Calculated properties

orthorhombic CrHoO3 (Pnma) by r²SCAN+U -> Neel temperature without 4f moments 66 K, mean field temperature without 4f moments 92 K, Curie Weiss temperature without 4f moments -96 K, magnon bandwidth 17 meV, fastest magnon speed 5.7 km/s